trigonal CrMgAgF6 [P-31c, no. 163]
functional: r2SCAN+SOC
μ_orb of Cr (spins ∥ c): -0.027 Bohr magnetons
orbital moment μL of Cr with magnetisation parallel to [1 −1 0]: -0.026 Bohr magnetons

monoclinic Ni2Co [C2/c, no. 15]
functional: r2SCAN+SOC
m_orb(Co) for M ∥ b: 0.077 Bohr magnetons

cubic CuPd6Co [Fm-3m, no. 225]
functional: r2SCAN+SOC
orbital moment per Co atom (M ∥ a): 0.078 Bohr magnetons
orbital moment per Pd atom (M ∥ a): 0.025 Bohr magnetons
orbital moment per Cu atom (M ∥ a): 0.003 Bohr magnetons

orthorhombic Ga2Co2Ba [Fddd, no. 70]
functional: r2SCAN+SOC
μ_orb of Co (spins ∥ c): 0.079 Bohr magnetons
orbital moment per Co atom (M ∥ a): 0.066 Bohr magnetons

orthorhombic Ni10ZrY [Pmmm, no. 47]
functional: r2SCAN+SOC
orbital moment per Y atom (M ∥ a): -0.002 Bohr magnetons
orbital moment per Zr atom (M ∥ a): -0.003 Bohr magnetons

orthorhombic Ir2FeCa2 [Immm, no. 71]
functional: r2SCAN+SOC
μ_orb of Fe (spins ∥ c): 0.073 Bohr magnetons

cubic PdCo7 [Fm-3m, no. 225]
functional: r2SCAN+SOC
orbital moment per Pd atom (M ∥ a): 0.019 Bohr magnetons

AuCrSe2 [R-3m]
functional: r2SCAN+SOC
orbital moment per Se atom (M ∥ a): 0.001 Bohr magnetons

tetragonal Ir2MnMg [P4/mmm, no. 123]
functional: r2SCAN+SOC
μ_orb of Mn (spins ∥ c): 0.070 Bohr magnetons
μ_orb of Ir (spins ∥ c): -0.033 Bohr magnetons
orbital moment per Mn atom (M ∥ a): 0.075 Bohr magnetons

tetragonal Cu2PdMn [P4/mmm, no. 123]
functional: r2SCAN+SOC
μ_orb of Cu (spins ∥ c): 0.009 Bohr magnetons
orbital moment per Pd atom (M ∥ a): 0.019 Bohr magnetons
orbital moment per Cu atom (M ∥ a): 0.008 Bohr magnetons

Fe4Au [I4/m]
functional: r2SCAN+SOC
μ_orb of Au (spins ∥ c): 0.068 Bohr magnetons
orbital moment per Au atom (M ∥ a): 0.061 Bohr magnetons

tetragonal Au2Mn [I4/mmm, no. 139]
functional: r2SCAN+SOC
μ_orb of Mn (spins ∥ c): 0.000 Bohr magnetons
μ_orb of Au (spins ∥ c): 0.016 Bohr magnetons
orbital moment per Au atom (M ∥ a): 0.024 Bohr magnetons